Calculated properties

| crystal | symmetry | system | theory | result |
|---|---|---|---|---|
| K4BaTa6Si4O26 | Amm2 | Ga on Ta's site | r²SCAN, against HSE06's band edges | depth of the defect's deepest level from the nearer band edge 1.54 eV |
| LaRh3B | Pm-3m | - | r2SCAN | rms vibrational amplitude of lanthanum along a single axis at T = 0 K 0.034 angstrom; rms vibrational amplitude of rhodium along a single axis at T = 0 K 0.037 angstrom; rms vibrational amplitude of boron along a single axis at T = 0 K 0.060 angstrom |
| Cs2Na2OAt2 | I4/mmm, #139 | - | PBEsol | lowest zone-centre optic mode frequency (negative when imaginary) -44.81 cm^-1 |
| film of TiS3(001) on rhombohedral Al2O3(11-23), lattice match 3 | - | - | r²SCAN+rVV10 with HSE06 band edges | valence band discontinuity ΔE_v (positive if higher in TiS3) 0.970 eV; conduction band discontinuity ΔE_c (positive if higher in TiS3) -6.14 eV |